Co₅Cu (space group #164) was studied in PBE, where its volume of the unit cell equals 66.34 Å³, its number of atoms in the cell equals 6 and its volume per atom equals 11.06 Å³.